At the r²SCAN+rVV10 level, Pn-3m Cu2O(110) on P-4m2 CdZnTe2(001) [zincblende (100)] shows a minimum distance across the interface d_min of 1.94 Å.
At the r²SCAN+rVV10 level, melt-quenched amorphous 72HfO2–28WO3 (mol%) (remark: a learned potential made the glass) shows a mass density of 8.12 g/cm3.
According to r²SCAN+rVV10 and r²SCAN, PO2F in P212121 has a dimensionless Fröhlich coupling strength for electrons of 2.61, an electron-polaron binding energy Eb of 168 meV, an electron polaron effective mass of 0.98 m_0, a hole Fröhlich coupling constant of 7.78 and a mean longitudinal optical phonon energy of 62 meV.
At the DFT (r2SCAN) level, CuNb(PO4)2 in P21/m (at 300 K) shows a lattice thermal conductivity along the a axis within a single 100 nm grain of 2.4 W m⁻¹ K⁻¹, a lattice thermal conductivity κL of an individual 100 nm crystallite along the b axis of 3.2 W m⁻¹ K⁻¹ and a grain-interior phonon thermal conductivity parallel to c at 100 nm grain size of 2.2 W m⁻¹ K⁻¹.
At the AM05 level, VK3O8 in I-42m, #121 shows a theoretical energy band gap of 1.02 eV.
At the DFT (r2SCAN) level, Pd2LuEu in P4/mmm, #123 shows a plasma energy ħω_p of 4.76 eV, a r.m.s. Fermi speed of 5.91 ×10⁵ m/s, an electrical resistivity times electron MFP of 13.9 ×10⁻¹⁶ Ω m², a minimum unscreened plasma frequency of 4.51 eV, a maximum plasma energy ħω_p of 4.88 eV and a ρ × λ (best axis) of 13.4 ×10⁻¹⁶ Ω m².
According to hybrid DFT (HSE06), a neutral Vac(Se) center (site 1 of 5) in a sheet of SnZr4Se10 (supercell size: 30 atoms) has a theoretical largest energy gap near the Fermi level of 0.902 eV and a theoretical energy of the lowest unoccupied state relative to the highest occupied state of 0.262 eV.
At the DFT (r2SCAN) level, a random solid solution of CrxTi1−xN (x = 0.25) in Fm-3m, #225 shows a volume per atom of 9.3 Å³ per atom.
According to r²SCAN + SOC, Sb2SiTe4 in R-3m (remark: The undoped crystal's own electrons and holes change the coefficient by 10 μV/K or more up to 10¹⁸ per cm³ at 300 K, up to 10¹⁹ at 600 K and up to 10²⁰ at 900 K, and the second set's often at heavier doping and lower temperature too. Those values hang on the gap, and on giving electrons and holes the same relaxation time. r2SCAN usually makes a gap too narrow. HSE06 gives these bands a gap of 0.13 eV) has a σaa/τ at zero doping and T = 300 K of 0.70 ×10¹⁸ per Ω m s, a σaa/τ at zero doping and T = 600 K of 4.1 ×10¹⁸ per Ω m s, a σaa/τ at zero doping and T = 900 K of 11 ×10¹⁸ per Ω m s, a c-axis electrical conductivity per relaxation time σ/τ of the undoped material at 300 K of 0.14 ×10¹⁸ per Ω m s, a c-axis electrical conductivity per relaxation time σ/τ of the undoped material at 600 K of 1.5 ×10¹⁸ per Ω m s and a c-axis electrical conductivity per relaxation time σ/τ of the undoped material at 900 K of 4.7 ×10¹⁸ per Ω m s.
At the DFT (r2SCAN) level, Al4Sc3Y in Pmma, #51 (remark: metallic, and in good metals electrons carry most of the heat) shows a bulk-to-shear modulus ratio of 1.56, a compressional wave velocity of 6.46 km/s, a shear wave velocity of 3.80 km/s, an average elastic wave velocity vm of 4.21 km/s, a θD of 459 K and a minimal lattice thermal conductivity (k_min) of 1.1 W m⁻¹ K⁻¹.
At the DFT-PBEsol level, Sn2CaO5 in C2/c, #15 (remark: without LO-TO splitting) shows a highest phonon wavenumber at q = 0 (without LO–TO splitting) of 757 cm-1.
According to sX-LDA, SnZnRb2Te4 in I-42m, #121 (-1% axial strain in the [001] direction) has an average electron effective mass of 0.35 m_0.